Crystal, Space group, Theory, Result
K3BeCl5, I4/mcm, r2SCAN+rVV10, mean Bader basin volume (K) 20.6 Å³; mean Bader basin volume (Be) 1.8 Å³; mean Bader basin volume (Cl) 32.6 Å³
SrTi2O5, Pnma, r2SCANh, net moment 0.00 μB/atom